DFT results

When HgMg2O3 (space group #63) is calculated with PET-OMat-S (machine-learned potential), the volume of the conventional unit cell (24 atoms) is 282.8 Å³ and the volume per atom is 11.79 Å³. We ran r2SCAN on WGdB (space group #189) and found that its volume of the conventional unit cell (Z = 3) is 149.0 Å³. We ran PET-OMat-S (machine-learned potential) on PtCd2Sr (space group #63) and found that its volume of the conventional unit cell is 396.4 Å³ and its number of atoms in the cell is 16. When Ti3Nb (space group Pmmn) is calculated with PET-OMat-S (machine-learned potential), the volume of the conventional unit cell is 140.3 Å³ and the number of formula units Z is 2. We ran PBEsol on Y2Sc2CSb2 (space group I4/mmm) and found that its volume of the conventional unit cell (Z = 2) is 305.6 Å³. We ran r2SCAN on ZrMg2Dy4GeO12 (space group #2) and found that its volume of the conventional unit cell is 231.2 Å³ and its number of formula units Z is 1. We ran PET-OMat-S (machine-learned potential) on Al3Au (space group Pm-3m) and found that its volume of the conventional unit cell (Z = 1) is 65.61 Å³. When wurtzite SiGe is calculated with GFN1-xTB (tight binding), the volume of the conventional unit cell is 92.64 Å³, the number of formula units Z is 2 and the volume per atom is 23.16 Å³. We ran r2SCAN on Re2La5O11 (space group #1) and found that its volume of the conventional unit cell is 289.4 Å³, its number of atoms in the cell is 18 and its volume per atom is 16.08 Å³. We ran PET-OMat-S+D3(BJ) (machine-learned potential) on PbZnSeTe (space group Pmm2) and found that its volume of the conventional unit cell is 117.3 Å³ and its number of atoms in the cell is 4. We ran LDA on Hg3S2Se (space group #156) (remark: doubtful) and found that its volume of the conventional unit cell (6 atoms) is 154.6 Å³. We ran r2SCAN+rVV10 on Cu2PdSb2 (space group #1) and found that its volume of the conventional unit cell is 1462 Å³ and its number of atoms in the cell is 80. We ran PBEsol on WGeC2 (space group P3m1) and found that its volume of the conventional unit cell (Z = 1) is 49.56 Å³. We ran rev-vdW-DF2 on BiAuCl4 (space group #65) and found that its volume of the conventional unit cell is 345.5 Å³ and its number of formula units Z is 2. We ran r2SCAN on AgLiAs2S4 (space group #1) and found that its volume of the conventional unit cell is 165.6 Å³, its number of atoms in the cell is 8 and its volume per atom is 20.70 Å³. When ZnHgCsSe2 (space group #67) is calculated with HSE06, the volume of the conventional unit cell is 676.2 Å³ and the number of atoms in the cell is 20. When LaCo2B2 (space group I4/mmm) is calculated with BEEF-vdW, the volume of the conventional unit cell (10 atoms) is 133.1 Å³ and the volume per atom is 13.31 Å³. We ran HSE06 on Ag2Ta2C (space group #166) and found that its volume of the conventional unit cell (hexagonal axes, Z = 3) is 233.7 Å³. When In4GeSb2Te (space group #121) is calculated with r2SCAN+rVV10, the volume of the conventional unit cell (16 atoms) is 536.3 Å³. We ran HSE06 on CoCr (space group #187) and found that its volume of the conventional unit cell is 20.69 Å³, its number of atoms in the cell is 2 and its volume per atom is 10.35 Å³. We ran r2SCAN+rVV10 on Ru2LaSi2 (space group #139) and found that its volume of the conventional unit cell is 176.9 Å³ and its number of atoms in the cell is 10. When MgCdSe2 (space group P3m1) is calculated with LDA, the volume of the conventional unit cell is 105.5 Å³, the number of formula units Z is 1 and the volume per atom is 26.38 Å³. When Sn4Sr3O5Se6 (space group #8) is calculated with r2SCAN, the volume of the conventional unit cell (Z = 2) is 969.8 Å³ and the volume per atom is 26.94 Å³. We ran r2SCAN on SrS (space group P63/mmc) and found that its volume of the conventional unit cell (Z = 2) is 110.4 Å³. We ran r2SCAN+rVV10 on HfTi2N3Cl3 (space group Pmmn) and found that its volume of the conventional unit cell is 316.1 Å³ and its number of formula units Z is 2. When Rb2ZnGeTe4 (space group I-42m) is calculated with HSE06, the volume of the conventional unit cell is 562.9 Å³ and the number of atoms in the cell is 16. We ran LDA on V2BiYO8 (space group #119) and found that its volume of the conventional unit cell (24 atoms) is 321.3 Å³ and its volume per atom is 13.39 Å³. When Pt2NbMg (space group #65) is calculated with r2SCAN, the volume of the conventional unit cell (Z = 2) is 126.6 Å³. When Au2Ir2Rh3RuMg8 (space group #6) is calculated with PBEsol, the volume of the conventional unit cell (16 atoms) is 241.6 Å³. When Sr3CaSO3 (space group Amm2) is calculated with r2SCAN+D3(BJ)-ATM, the volume of the conventional unit cell (Z = 2) is 296.7 Å³. We ran rev-vdW-DF2 on zircon-type terbium orthovanadate and found that its volume of the conventional unit cell (Z = 4) is 324.2 Å³ and its volume per atom is 13.51 Å³. We ran PET-MAD-S 1.6 (machine-learned potential) on SrMg3Ga (space group Cmcm) and found that its volume of the conventional unit cell (20 atoms) is 533.5 Å³.